Computed values

| Formula | Space group | Case | Theory | Refractive index n at 589 nm with electron-hole interaction |
|---|---|---|---|---|
| ordered Mg0.75Zn0.25Se | Amm2, No. 38 | +2% (010) biaxial strain | HSE06+BSE | 2.491 |